Simulation summary

compound & symmetry & method & result \\
\hline
NiAu2In & I4/mmm & SevenNet-l3i5 (machine-learned potential) & elastic stiffness coefficient c$_{44}$ 18.55 GPa; ν$_{VRH}$ 0.441; speed of sound (longitudinal, polycrystalline) 3.391 km s⁻¹; v$_t$ (polycrystal) 1.100 km s⁻¹; Debye temperature from elastic wave velocities 144.2 K \\
YSc$_3$Zn$_4$ & P4/mmm, no. 123 & SevenNet-0 (machine-learned potential) & elastic stiffness coefficient c$_{44}$ 22.37 GPa; ν$_{VRH}$ 0.376; speed of sound (longitudinal, polycrystalline) 4.313 km s⁻¹; v$_t$ (polycrystal) 1.922 km s⁻¹; Debye temperature from elastic wave velocities 238.2 K \\
K2AgAuTe2 & P-6m2 & MACE-MPA-0 (machine-learned potential) & elastic stiffness coefficient c$_{44}$ 7.08 GPa; ν$_{VRH}$ 0.279; speed of sound (longitudinal, polycrystalline) 2.736 km s⁻¹; v$_t$ (polycrystal) 1.514 km s⁻¹; Debye temperature from elastic wave velocities 155.9 K \\
SnSi$_6$CGe$_6$ & R3m, no. 160 & MACE-MPA-0 (machine-learned potential) & elastic stiffness coefficient c$_{44}$ 28.31 GPa; ν$_{VRH}$ 0.299; empirical Vickers hardness estimate 5.194 GPa; speed of sound (longitudinal, polycrystalline) 5.380 km s⁻¹; v$_t$ (polycrystal) 2.881 km s⁻¹; Debye temperature from elastic wave velocities 347.0 K \\
NiAu$_8$ & I4/mmm, no. 139 & MACE-MPA-0 (machine-learned potential) & elastic stiffness coefficient c$_{44}$ 35.73 GPa; ν$_{VRH}$ 0.418; speed of sound (longitudinal, polycrystalline) 3.133 km s⁻¹; v$_t$ (polycrystal) 1.177 km s⁻¹; Debye temperature from elastic wave velocities 153.8 K \\